{"formula": "Pd4Nb3Si4", "sg": "#71", "xc": "DFT (r2SCAN)", "cell volume [Å³]": 335.5, "number of formula units Z": 2}
{"formula": "ZrSiO4", "sg": "P321", "xc": "rigid-ion Morse (force field)", "cell volume [Å³]": 256.0, "number of formula units Z": 2}